compound & symmetry & method & remark & result \\
\hline
Pd$_4$Te$_3$Br$_4$ & P$\bar{1}$ & r2SCAN+rVV10 & - & unit-cell volume 591.4 Å³; number of atoms in the cell 22 \\
Sn$_4$SbAsTe$_2$ & P2/m & r2SCAN+rVV10 & - & unit-cell volume (8 atoms) 227.3 Å³; volume per atom 28.41 Å³ \\
Ga$_4$AsN$_3$ & Cm & GFN1-xTB (tight binding) & - & unit-cell volume (Z = 2) 246.9 Å³ \\
Ba$_2$CeBiO$_6$ & R$\bar{3}$ & r2SCAN & - & conventional cell volume (hexagonal axes) 507.3 Å³; number of formula units Z 3 \\
In2AlP3 & I-4m2 & SCAN & - & volume of the conventional unit cell 283.8 Å³; number of atoms in the cell 12; volume per atom 23.65 Å³ \\
NbAs & I4$_1$md & vdW-DF3-opt2 & - & conventional cell volume (Z = 4) 139.8 Å³ \\
fct PtFe & - & PBEsol & not the ground state & conventional cell volume (Z = 1) 26.63 Å³ \\
Sr$_6$SiGeO$_2$ & Pmma & PBE & - & unit cell volume 525.1 Å³; number of atoms in the cell 20; volume per atom 26.26 Å³ \\
ZrGe$_3$S$_2$Se$_6$ & Pm & LDA & - & unit cell volume (12 atoms) 260.2 Å³; volume per atom 21.68 Å³ \\
Co$_3$Ag$_6$Sn$_2$Bi & P3m1 & HSE06 & doubtful & unit cell volume (12 atoms) 224.2 Å³; volume per atom 18.68 Å³ \\
NpN & Fm-3m & PET-OMat-S (machine-learned potential) & - & cell volume V (8 atoms) 114.4 Å³ \\
YFe$_{24}$Ni$_{23}$ & Fmmm & PBEsol & - & unit cell volume 2124 Å³; number of formula units Z 4; volume per atom 11.06 Å³ \\
NbTiMoCo & P4mm & PET-OMat-S (machine-learned potential) & - & conventional cell volume (Z = 1) 60.70 Å³ \\
ScMnP & Cmcm & r2SCAN & - & unit-cell volume 393.6 Å³; number of atoms in the cell 24 \\
NbWMo & Fmm2 & PBEsol & - & volume of the conventional unit cell (12 atoms) 193.1 Å³; volume per atom 16.09 Å³ \\
FeMoF$_6$ & P2/c & HSE06 & - & unit cell volume 605.4 Å³; number of formula units Z 4; volume per atom 18.92 Å³ \\
Al$_7$P$_2$As$_4$Sb & R3m & HSE06 & - & unit cell volume (hexagonal axes, Z = 3) 968.4 Å³ \\
Ga$_2$AsSb & Cm & HSE06 & - & unit cell volume 413.0 Å³; number of formula units Z 4 \\
CoSn & P63/mmc & HSE06 & - & unit cell volume 65.64 Å³; number of formula units Z 2 \\
Sr$_2$VN$_3$ & C2/c & PBEsol & - & volume of the conventional unit cell (48 atoms) 751.8 Å³; volume per atom 15.66 Å³ \\
MnMoO$_4$ & P4/nbm & PBEsol & not the ground state & conventional cell volume 129.1 Å³; number of formula units Z 2; volume per atom 10.76 Å³ \\
Sc2PBr2Cl & Pmmm & PBE & - & conventional cell volume 148.7 Å³; number of atoms in the cell 6; volume per atom 24.79 Å³ \\
MgZn2-type ThMn$_2$ & - & r2SCAN & - & volume of the conventional unit cell (12 atoms) 243.7 Å³; volume per atom 20.31 Å³ \\
SrO & P6$_3$/mmc & r2SCAN & - & unit-cell volume 81.24 Å³; number of formula units Z 2 \\
hexagonal La$_2$O$_3$ & P$\bar{3}$m1 & r2SCAN & - & unit cell volume (Z = 1) 81.90 Å³; volume per atom 16.38 Å³ \\
Nb$_5$Te$_4$ & I4/m & PBEsol & - & unit-cell volume (Z = 2) 383.3 Å³; volume per atom 21.29 Å³ \\
RuCoPbO$_6$ & P312 & MACE-MPA-0 (machine-learned potential) & - & cell volume 115.0 Å³; number of atoms in the cell 9; volume per atom 12.78 Å³ \\
NbSnS$_4$ & Pmmn & LDA & - & conventional cell volume (12 atoms) 241.7 Å³ \\
InGaSe$_2$ & P$\bar{6}$m2 & PBE+D3(BJ) & - & volume of the unit cell 215.4 Å³; number of atoms in the cell 8; volume per atom 26.93 Å³ \\
ZrSiO$_4$ & I4$_1$/amd & BEEF-vdW & - & unit-cell volume (24 atoms) 269.5 Å³ \\
Cs$_2$RbCeCl$_6$ & Fm$\bar{3}$m & r2SCAN+U & - & unit-cell volume 1591 Å³; number of atoms in the cell 40; volume per atom 39.78 Å³ \\
LaYNi$_2$B$_2$N$_2$ & P4mm & r2SCAN & - & volume of the unit cell 97.92 Å³; number of atoms in the cell 8 \\